Crystal & Symmetry & Functional & Result \\
\hline
YNbB₃ & P2₁/m, monoclinic & r2SCAN & conventional cell volume (10 atoms) 122.1 Å³; volume per atom 12.21 Å³ \\
Ta₅Mo & Cmmm, orthorhombic & PBEsol & conventional cell volume (Z = 2) 206.6 Å³; volume per atom 17.21 Å³ \\